{"formula": "a-Sb-Se-Te-Ge (20 at.% Se, 17 at.% Te and 14 at.% Ge, balance Sb)", "xc": "r2SCAN with HSE06's shift", "remark": "a learned potential made the glass", "index of refraction at 1550 nm": 5.316}
{"formula": "a-Se-Sb-In-Ge (12 at.% Sb, 9 at.% In and 8 at.% Ge, balance Se)", "xc": "r2SCAN with HSE06's shift", "remark": "a learned potential made the glass", "index of refraction at 1550 nm": 2.868}